Crystal; Space group; Functional; Cell volume [Å³]; Number of formula units Z
Ba2ScBiTi2O9; Cmmm; SevenNet-0+D3(BJ) (machine-learned potential); 390.1; 2